First-principles data

According to r²SCAN, inverse perovskite Sm3InN has a Raman scattering efficiency of the most intense mode of 0 ×10⁻⁹ per cm per sr and a differential Raman cross section per unit volume summed over all lines of 0 ×10⁻⁹ per cm per sr. At the r2SCAN+rVV10 level, cubic antiperovskite Ba3SnO shows a Raman scattering efficiency of the most intense mode of 0 ×10⁻⁹ per cm per sr and a differential Raman cross section per unit volume summed over all lines of 0 ×10⁻⁹ per cm per sr.